First-principles data

Y9Pt13 (No. 12); r2SCAN; V/N: 20 Å³/atom